Calculated properties

Q: What does r2SCAN+rVV10 give for Bi3GaS6 [Cmc21]?
A: The distance to the next valence band is 0.00 eV.

Task: estimate the r2SCAN+U+rVV10 result for Cr2VI6 [C2/m].
Answer: field gradient Vzz (Cr) -7.00 ×10²¹ V/m², field gradient's asymmetry (Cr) 0.02, quadrupole coupling size (Cr) 25.4 MHz, highest NQR line (Cr) 12.7 MHz, field gradient Vzz (V) 2.65 ×10²¹ V/m² and field gradient's asymmetry (V) 0.13

Q: What does r2SCAN give for DyZn2 [Imma, No. 74]?
A: The nearest neighbours (Zn–Zn) is 2.55 Å and the nearest neighbours (Dy–Zn) is 3.02 Å.

Task: estimate the r2SCAN result for Ca4Ni3C5 [C2/m, No. 12].
Answer: energy of formation -0.26 eV/atom

Task: estimate the r2SCAN result for Sc3IrGe3 [Cmcm, No. 63].
Answer: mean Bader basin volume (Sc) 11.7 Å³, mean Bader basin volume (Ir) 25.4 Å³ and mean Bader basin volume (Ge) 21.9 Å³

Q: What does r2SCAN give for Sr3MgZn [Cmcm]?
A: The nearest neighbours (Sr–Mg) is 3.48 Å and the nearest neighbours (Sr–Zn) is 3.48 Å.

Task: estimate the r2SCAN result for β-quartz-type aluminum phosphate (-1% isotropic strain within the (0001) plane).
Answer: mean electron mass 0.54 m_e

Task: estimate the r2SCAN+rVV10 shifted to the HSE06 gap result for C14H12Cl2OS [P1, No. 1].
Answer: onset of direct absorption at 1 per μm 4.55 eV, calculated onset above band gap 0.03 eV, onset of direct absorption at 10 per μm 4.58 eV, direct absorption at 589 nm 0.00 per μm and efficiency of an ideal solar cell 0.5 μm thick by direct absorption 0.0 %

Q: What does r2SCAN give for SrLaIr4Ge4 [P4/mmm, No. 123]?
A: The field gradient Vzz (Sr) is -4.61 ×10²¹ V/m², the field gradient's asymmetry (Sr) is 0.00, the quadrupole coupling size (Sr) is 34.0 MHz, the highest NQR line (Sr) is 5.66 MHz, the field gradient Vzz (La) is -9.67 ×10²¹ V/m² and the field gradient's asymmetry (La) is 0.00.

Task: estimate the r2SCAN with HSE06 band edges result for a N_O center in Ca5ZnO6 [C2/m, No. 12] (Wyckoff position 8j (0.24, 0.34, 0.75), chemical potential limit giving the lowest defect formation energy) (remark: further charges may be stable).
Answer: formation energy with Fermi level at valence band top (charge +3) -1.29 eV, formation energy with Fermi level at valence band top (charge +1) 1.91 eV, formation energy with Fermi level at valence band top (charge 0) 3.18 eV and formation energy with Fermi level at valence band top (charge -1) 5.38 eV

Task: estimate the r2SCAN result for MgInVS4 [Imma, No. 74].
Answer: band centre from the valence band top (filled shells, S 3p) -2.68 eV

Q: What does r2SCAN give for the L12 Mn3Ge(111) surface [Pm-3m, No. 221] (Mn3Ge termination above Mn3Ge)?
A: The mean surface energy is 1.33 J/m² and the mean tensile surface stress averaged over directions is 0.8 N/m.

Q: What does HSE06+D3 give for PbSb3OSe4F [C2/m, No. 12]?
A: The volume is 23.0 Å³/atom.

Task: estimate the TPSS result for Sn3Ge7C2 [Cm] (remark: doubtful: it includes the strain energy of another functional's geometry).
Answer: energy of formation 0.40 eV/atom

Task: estimate the r2SCANh result for CaBe8Cd7Ge16P32 [I-4].
Answer: calculated band gap 1.75 eV

Q: What does r2SCAN give for a random alloy of Nb0.75Mn0.25Rh [P4/mmm]?
A: The mean sizes of spin moments in atomic spheres (Nb) is 0.08 μB, the mean sizes of spin moments in atomic spheres (Mn) is 3.87 μB and the mean sizes of spin moments in atomic spheres (Rh) is 0.06 μB.